DFT results

At the r²SCAN level, perovskite-type BLuRh3 (remark: the magnetic order is undecided) shows a magnetic moment per formula unit of 0.44 μB.
According to r²SCAN+rVV10, N3NaSi2 (No. 36) has a magnetic moment of 0.00 μB per formula unit.
At the HSE level, INTh (No. 129) shows a total magnetic moment of 0.00 μB per formula unit.
According to r²SCAN, ScCo2Ge2 (I4/mmm) has a magnetic moment of 0.00 μB per formula unit.
At the r²SCAN level, B2Hf3InNPb (No. 160) shows a total magnetic moment of 0.00 μB per formula unit.
At the r²SCAN+rVV10 level, LiCuTa2S4 (Pnnm) shows a magnetic moment of 0.00 μB per formula unit.
At the r²SCAN level, O5Sc2Sn (No. 58) shows a total spin moment of 0.00 μB per formula unit.
At the GGA-PBEsol level, MgNi3P2 (C2/m) shows a magnetic moment of 0.00 μB/formula unit.
According to BEEF-vdW, F6PbRh (No. 166) (remark: another spin order may be lower) has a total spin moment per formula unit of 1.00 μB.
According to GGA-PBE, CrHfN3Nb (No. 156) (remark: not the ground state) has a total magnetic moment of 0.00 μB/formula unit.
According to GGA-PBE, Li7PS2 (No. 156) has a total magnetic moment of 0.00 μB per formula unit.
According to HSE, AcCs2LaO4 (No. 164) has a total spin moment per formula unit of 0.00 μB.
At the r²SCAN level, GeO6Y2Zn (No. 5) shows a total magnetic moment per formula unit of 0.00 μB.
At the r²SCAN level, CoPd2Ti (No. 123) shows a net moment per formula unit of 0.83 μB.
According to r²SCAN, CaPtOF2 (Pmmm) (remark: the magnetic order is undecided) has a net magnetic moment of 0.07 μB/formula unit.
According to GGA-PBEsol, CoFe2NV (No. 47) (remark: doubtful; another spin order may be lower) has a total magnetic moment of 3.78 μB per formula unit.
At the r²SCAN level, B4Co4Mg (No. 137) shows a net moment of 0.00 μB/formula unit.
At the GGA-PBEsol level, Co2Cu7Fe (No. 6) (remark: another spin order may be lower) shows a net magnetic moment of 5.53 μB per formula unit.
At the r²SCAN level, ScZn (No. 62) shows a total magnetic moment per formula unit of 0.1 μB.
At the r²SCAN level, Ge4La5Y (No. 140) (remark: the magnetic order is undecided) shows a total spin moment of 1.26 μB/formula unit.
According to r²SCAN, MoSe6Zr3 (No. 148) (remark: another spin order may be lower) has a magnetic moment of 1.68 μB per formula unit.
According to r²SCAN+rVV10, Ba19Se21 (No. 2) has a net magnetic moment of 0.00 μB/formula unit.
According to r²SCAN, B8Cd4SnZr5 (No. 156) has a magnetic moment of 0.00 μB/formula unit.
According to r²SCAN, HLi4Si2 (No. 65) has a total magnetic moment per formula unit of 0.00 μB.
At the r²SCAN level, BaS3Si (No. 194) shows a total magnetic moment per formula unit of 0.00 μB.
According to HSE, BiN3Pu4 (No. 221) (remark: another spin order may be lower) has a total magnetic moment per formula unit of 19.98 μB.
At the r²SCAN+U+rVV10 level, Cu2MgO8P2 (No. 1) shows a net moment per formula unit of 0.00 μB.
According to GGA-PBE, NiPtAl (C2/m) has a magnetic moment per formula unit of 0.00 μB.
At the r²SCAN+U level, CrMg24O32V3Zn4 (No. 69) shows a total spin moment of 0.00 μB per formula unit.
According to HSE, Al2Cr2O9V2 (No. 165) has a total magnetic moment per formula unit of 0.00 μB.
According to r²SCAN, Li2AgBi (F-43m) has a total magnetic moment of 0.00 μB per formula unit.
At the r²SCAN level, Li2NpSe3 (No. 65) shows a total magnetic moment per formula unit of 0.00 μB.